Cd₂SeTe (R3̄m); r²SCAN; unit-cell volume (hexagonal axes) 611.9 Å³; number of formula units Z 6